Simulation summary

Formula & Symmetry & Theory & Remark & Result \\
\hline
Rb2NaFeBr6 (rubidium sodium iron bromide) & Fm-3m, no. 225 & vdW-DF2 & not the ground state & unit cell volume 1345 Å³; number of formula units Z 4 \\
MgZnO2 (magnesium zinc oxide) & I-42d, no. 122 & MACE-MPA-0 (machine-learned potential) & - & unit cell volume 196.1 Å³; number of formula units Z 4 \\
CrTa4NbGe6 (chromium tantalum niobium germanide) & P2/m, no. 10 & r2SCAN & - & unit cell volume 213.1 Å³; number of formula units Z 1; volume per atom 17.76 Å³ \\
Ag4Al5 & P-1 & BEEF-vdW & - & unit cell volume 154.6 Å³; number of formula units Z 1 \\
CaMg2Bi2 intermetallic & P-3m1, no. 164 & r2SCAN & - & unit cell volume 150.6 Å³; number of formula units Z 1 \\
FePd3Ni4 intermetallic & I4/mmm, no. 139 & PBEsol & - & unit cell volume 195.2 Å³; number of formula units Z 2 \\
In6As5P & P31m, no. 157 & PBEsol & - & unit cell volume (Z = 1) 333.0 Å³ \\
NaTl4 intermetallic & P-3m1, no. 164 & r2SCAN & - & unit cell volume (5 atoms) 147.2 Å³ \\
BaSrZn2O2S2 & Amm2 & LDA & - & unit cell volume (16 atoms) 281.4 Å³ \\
In2Al6As6BiSb & Cm & MACE-MPA-0+D3(BJ) (machine-learned potential) & - & unit cell volume 826.6 Å³; number of atoms in the cell 32; volume per atom 25.83 Å³ \\
Sr4Au2N (strontium gold nitride) & I4/mmm, no. 139 & r2SCAN & - & unit cell volume 412.3 Å³; number of formula units Z 2; volume per atom 29.45 Å³ \\
EuHg2In intermetallic & Fm-3m, no. 225 & r2SCAN & - & unit cell volume 404.0 Å³; number of formula units Z 4 \\
Cr5Ge3C & P63/mcm, no. 193 & r2SCAN & - & unit cell volume 234.4 Å³; number of atoms in the cell 18; volume per atom 13.02 Å³ \\
Hf3Se4 (hafnium selenide) & P63/mmc, no. 194 & r2SCAN+rVV10 & - & unit cell volume (14 atoms) 298.3 Å³ \\
Mo5PtAl2 & P-4m2 & EAM (force field) & - & unit cell volume 130.2 Å³; number of formula units Z 1 \\
Sn4SiSe6 & Cc & r2SCAN+rVV10 & - & unit cell volume 1303 Å³; number of atoms in the cell 44 \\
Be4MnO5 & Cmc21 & r2SCAN+U & - & unit cell volume 311.6 Å³; number of formula units Z 4; volume per atom 7.790 Å³ \\
LiCaGa2 intermetallic & Cmcm, no. 63 & r2SCAN+rVV10 & - & unit cell volume 318.9 Å³; number of formula units Z 4; volume per atom 19.93 Å³ \\
BaIr2Tl5 intermetallic & Immm, no. 71 & r2SCAN & - & unit cell volume (16 atoms) 419.8 Å³; volume per atom 26.24 Å³ \\
HfAl intermetallic & Pmma, no. 51 & PBEsol & - & unit cell volume (4 atoms) 73.31 Å³ \\
RbCuTeBr6 & C2, no. 5 & r2SCAN+rVV10 & - & unit cell volume 618.8 Å³; number of atoms in the cell 18 \\
Na4BaAs2 (sodium barium arsenide) & R-3m, no. 166 & r2SCAN+rVV10 & - & unit cell volume (hexagonal axes, 21 atoms) 558.0 Å³ \\
NbC & Immm & HSE06 & - & unit cell volume (Z = 2) 44.12 Å³; volume per atom 11.03 Å³ \\
Zr4TiC2N3 & C2/m, no. 12 & r2SCAN & - & unit cell volume (Z = 2) 239.6 Å³ \\